DFT results

formula, space group, system, theory, remark, result
SrBiO2Br, No. 11, -, r²SCAN+rVV10, -, calculated band gap 3.92 eV
CaIrInGa, No. 12, -, r2SCAN meta-GGA, -, permittivity at 633 nm (ε1) -1.3; permittivity at 633 nm (ε2) 14
HfTaZnGa, No. 119, -, GGA-PBEsol, -, lowest optical phonon at the zone centre (negative if imaginary) 107.2 cm⁻¹
ordered Cd0.25Zn0.75Se0.25Te0.75, No. 160, -, r2SCAN meta-GGA, -, density 5.590 g/cm³; mean distance to the nearest neighbour 2.581 Å; lattice constant a 8.637 Å; lattice constant c 10.63 Å; mean distance from Zn to its 4 nearest neighbours 2.616 Å
LaSc4Ag5, No. 123, -, r2SCAN meta-GGA, -, unscreened plasma energy of free electrons 4.44 eV; least unscreened plasma energy over polarisations 2.93 eV; lowest plasmon 11.10 eV; plasmonic quality −ε1/ε2 at 633 nm 0.33; sunlight absorbed by an opaque piece 39 %; daylight through a 10 nm film 44 %
Cu2MnTi3Se8, No. 166, -, r2SCAN meta-GGA, -, "electrons per atom (filled shells, Cu 3d) 9.7; band centre from the Fermi level (filled shells, Cu 3d) -2.42 eV; electrons per atom (filled shells, Mn 3d) 5.3; band centre from the Fermi level (filled shells, Mn 3d) -3.43 eV; electrons per atom (filled shells, Ti 3d) 2.6; band centre from the Fermi level (filled shells, Ti 3d) -2.90 eV"
15R-ZnS, -, Zn interstitial, r²SCAN with HSE06 band edges, -, zero phonon line (hole capture at charge +1) 2.25 eV; relaxation energy (hole capture at charge +1) 0.85 eV; emission peak if radiative (hole capture at charge +1) 1.40 eV; emission width at 300 K (hole capture at charge +1) 0.51 eV
hexagonal LaCl3, P63/m, holes, r²SCAN + spin-orbit coupling, -, Seebeck coefficient at 300 K (doping 1e+18 per cm³) 709 μV/K; Seebeck coefficient at 300 K (doping 1e+19 per cm³) 511 μV/K; Seebeck coefficient at 300 K (doping 1e+20 per cm³) 315 μV/K; Seebeck coefficient at 300 K (doping 1e+21 per cm³) 130 μV/K
Nd2NiGa12, P4/nbm, -, r2SCAN meta-GGA, -, formation energy -0.45 eV per atom
FeCoB amorphous alloy (atomic ratio Fe:Co:B = 55:20:25), -, -, r2SCAN meta-GGA, a learned potential made the glass, harmonic heat capacity (100 K) 0.230 J/(g K); harmonic heat capacity (150 K) 0.331 J/(g K); harmonic heat capacity (200 K) 0.393 J/(g K); harmonic heat capacity (250 K) 0.434 J/(g K); harmonic heat capacity (300 K) 0.462 J/(g K); harmonic heat capacity (400 K) 0.494 J/(g K)
InVCl2F, No. 123, -, r²SCAN+U, -, "electrons per atom (filled shells, Cl 3p) 5.5; band centre from the valence band top (filled shells, Cl 3p) -4.21 eV; electrons per atom (filled shells, F 2p) 5.7; band centre from the valence band top (filled shells, F 2p) -5.05 eV"
Ca2CuGe6, No. 38, -, r2SCAN meta-GGA, -, permittivity at 633 nm (ε1) -3.5; permittivity at 633 nm (ε2) 14